Simulation summary

[PET-OMat-S (machine-learned potential)] tetragonal Ga2SiSe in I-42d, #122: cell volume V (Z = 4) = 383.8 Å³, volume per atom = 23.99 Å³
[r2SCAN+U] monoclinic NiPbNa2O4 in P2/m, #10: unit cell volume (Z = 1) = 95.12 Å³
[SevenNet-0 (machine-learned potential)] trigonal lanthanum yttriate (LaYO3) in P3m1, #156: unit cell volume (5 atoms) = 76.49 Å³
[LDA] rock-salt strontium monoxide in Fm-3m, #225: unit cell volume (8 atoms) = 130.7 Å³
[SevenNet-l3i5 (machine-learned potential)] orthorhombic Al3YSc2O9 in Cmmm, #65: conventional cell volume = 299.8 Å³, number of atoms in the cell = 30, volume per atom = 9.993 Å³
[r²SCAN] orthorhombic Na6Te5 in Imm2, #44: unit cell volume (22 atoms) = 691.9 Å³, volume per atom = 31.45 Å³
[EAM (force field)] Fe4Pt4NiPd3 in P1: unit-cell volume = 158.9 Å³, number of formula units Z = 1
[r²SCAN] SrYAu2Zn2 in P-3m1: unit cell volume (6 atoms) = 137.3 Å³, volume per atom = 22.88 Å³
[r²SCAN] monoclinic InCd2LiS4 in P2/m, #10: volume of the conventional unit cell (16 atoms) = 380.2 Å³, volume per atom = 23.76 Å³
[PET-OMat-S+D3(BJ) (machine-learned potential)] Cs2AgBiCl6 double perovskite in Fm-3m: unit cell volume (Z = 4) = 1258 Å³
[GGA-PBEsol] orthorhombic IrZn7Cr in Imm2, #44: unit cell volume = 244.1 Å³, number of formula units Z = 2
[PET-OMat-S (machine-learned potential)] La2RuRhGe4 in Pm: unit-cell volume = 166.3 Å³, number of atoms in the cell = 8
[GGA-PBEsol] monoclinic B3AlNAsP2 in Pm, #6: conventional cell volume = 97.09 Å³, number of formula units Z = 1, volume per atom = 12.14 Å³
[GGA-PBEsol] Cd2ScZn in F-43m: unit-cell volume (16 atoms) = 297.9 Å³
[r²SCAN] tetragonal lithium phosphorodifluoridate (LiPO2F2) in P4_2mc, #105: unit-cell volume (Z = 2) = 160.3 Å³
[r²SCAN] Sm-type thulium: volume of the conventional unit cell (hexagonal axes) = 272.6 Å³, number of atoms in the cell = 9
[GGA-PBEsol] tetragonal Pb4SnS2Te3 in I4mm, #107: unit cell volume (20 atoms) = 600.7 Å³, volume per atom = 30.03 Å³
[GGA-PBEsol] Cd8Zn4SeS7Te4 in P1: conventional cell volume = 620.4 Å³, number of atoms in the cell = 24
[GGA-PBEsol] wurtzite MgS in P63mc: unit cell volume = 90.13 Å³, number of formula units Z = 2, volume per atom = 22.53 Å³
[r2SCAN+rVV10] rhombohedral strontium hexafluoroplumbate(IV) (SrPbF6) in R-3, #148: cell volume V (hexagonal axes) = 404.2 Å³, number of formula units Z = 3
[r2SCAN+rVV10] monoclinic C7H7ClN4 in P2_1/c, #14: volume of the conventional unit cell = 809.4 Å³, number of atoms in the cell = 76
[GGA-PBEsol] Hf7N in P63/mmc: conventional cell volume = 307.2 Å³, number of formula units Z = 2, volume per atom = 19.20 Å³
[r²SCAN] tetragonal CaSrSb in I4/mmm, #139: volume of the conventional unit cell = 415.0 Å³, number of atoms in the cell = 12
[GGA-PBEsol] orthorhombic Al4PtAu in Cccm, #66: unit cell volume (24 atoms) = 397.5 Å³